Calculated properties

RuNiCu (P3m1); MVS; density of states within about 0.2 eV of the Fermi level: 1.107 states/eV per atom; mean Fermi velocity: 3.219 10⁵ m/s
V4MoC4 (I4/m); DFT (r2SCAN); density of states within about 0.2 eV of the Fermi level: 0.483 states/eV per atom
HfAu2 (P6/mmm); hybrid DFT (HSE06); density of states within about 0.2 eV of the Fermi level: 0.378 states/eV per atom; mean Fermi velocity: 7.607 10⁵ m/s
Co2Ta (Fd-3m, no. 227); PBEsol+SOC; density of states within about 0.2 eV of the Fermi level: 1.412 states/eV per atom; largest spin moment on one atom: 0.285 μB; largest orbital moment on one atom, in size: 0.021 μB
Nb3Ru4Ni (I4/mmm); DFT-PBEsol; density of states within about 0.2 eV of the Fermi level: 0.936 states/eV per atom; spin polarisation near the Fermi level: -28.09 %; shear modulus (Hill average): 88.37 GPa; Young's modulus (Hill average): 237.6 GPa; elastic constant C11: 413.4 GPa; elastic constant C12: 158.0 GPa
C4TaV2W (P2/m, no. 10); hybrid DFT (HSE06); density of states within about 0.2 eV of the Fermi level: 0.337 states/eV per atom
L10 AuCu, uniaxially strained by -1% along [110]; rVV10+SOC; density of states within about 0.2 eV of the Fermi level: 0.322 states/eV per atom; mean Fermi velocity: 8.803 10⁵ m/s; energy relative to the unstrained cell: 0.288 meV/atom; uniaxial stress, positive in tension: -0.567 GPa
AlBaBr6 (Fm-3m, no. 225), fixed CaAlBr6 cell; DFT (r2SCAN); density of states within about 0.2 eV of the Fermi level: 1.012 states/eV per atom
CaPt3Ti2 (P4/mmm, no. 123); MS1; density of states within about 0.2 eV of the Fermi level: 0.744 states/eV per atom
AlIrLiZr (F-43m, no. 216); mBEEF; density of states within about 0.2 eV of the Fermi level: 0.925 states/eV per atom; mean Fermi velocity: 2.519 10⁵ m/s
SrMgAgSn2 (I-4m2), -3% uniaxial strain along [001]; AM05; density of states within about 0.2 eV of the Fermi level: 0.219 states/eV per atom; uniaxial stress, positive in tension: -2.392 GPa
MoNbS3Se (P3m1, no. 156), uniaxially strained by +1.5% along [11-20]; SCAN+rVV10; density of states within about 0.2 eV of the Fermi level: 0.479 states/eV per atom; energy relative to the unstrained cell: 2.271 meV/atom; uniaxial stress, positive in tension: 2.314 GPa